{"formula": "MnAg2SiS4", "sg": "I-42m, No. 121", "xc": "r2SCAN with spin–orbit coupling", "MAE per unit volume [MJ/m³]": 0.019, "magnetocrystalline anisotropy energy [meV per magnetic atom]": 0.020}
{"formula": "Ba2SiSe2S2", "sg": "P21/m", "xc": "a fit to the RPA's screening (on r2SCAN's bands)", "screening parameter μ [Å⁻¹]": 1.22}